Calculated properties

Compound  Space group  Theory  Calculated energy difference ΔE (absorption onset minus band gap) [eV]  Direct absorption onset at α = 10 μm⁻¹ [eV]  Optical absorption coefficient for vertical transitions at a wavelength of 589 nm [per μm]  Ideal solar cell efficiency for a 0.5 μm thick absorber with direct absorption only [%]
FeTi<sub>2</sub>(PO<sub>4</sub>)<sub>3</sub>  R-3c, no. 167  r2SCAN+U shifted to the HSE06 gap  0.03  0.54  0.00  4.0